DFT results

W4Mo in I4/m, No. 87; DFT (r2SCAN); net magnetic moment 0.00 μB/formula unit
Hg4Ni4OF13 in F-43m; DFT (r2SCAN); net magnetic moment 0.00 μB/formula unit
HfV3O8 in P2/m, No. 10; SCAN (remark: another spin order may be lower); net magnetic moment 3.0 μB/formula unit
T2-MgAl2C2 in P-3m1; DFT (r2SCAN); net magnetic moment 0.00 μB/formula unit
La2FeNiO6 in R-3; hybrid DFT (HSE06) (remark: doubtful: the run may have ended in a false, metastable or unconverged electronic or spin state); net magnetic moment 4.0 μB/formula unit
Cs2PdBi2 in Cmcm; r²SCAN+rVV10; net magnetic moment 0.00 μB/formula unit
MnFe2Ni3 in C2/m, No. 12; DFT (r2SCAN) (remark: another spin order may be lower); net magnetic moment 10.96 μB/formula unit
Sr2PdTl in Fm-3m, No. 225; DFT (r2SCAN); net magnetic moment 0.00 μB/formula unit
K2NaCrF6 in P4/mmm, No. 123; r²SCAN+U; net magnetic moment 0.00 μB/formula unit
La2Ta2O7Br2 in C2/m; DFT (r2SCAN); net magnetic moment 0.00 μB/formula unit
RuV2O5 in P1, No. 1; r²SCAN+U; net magnetic moment 2.0 μB/formula unit
NpH3 in P-3m1; GAM; net magnetic moment 0.00 μB/formula unit
PdTe15S7O52(SO4) in P1, No. 1; r²SCAN+rVV10; net magnetic moment 0.00 μB/formula unit
HoAg2In in Fm-3m, No. 225; DFT (r2SCAN) (remark: 4f moments left out); net magnetic moment 0.00 μB/formula unit
GeTeSe in C2/m; r²SCAN+rVV10; net magnetic moment 0.00 μB/formula unit
Ba2PdSn in R3m, No. 160; r²SCAN+rVV10; net magnetic moment 0.4 μB/formula unit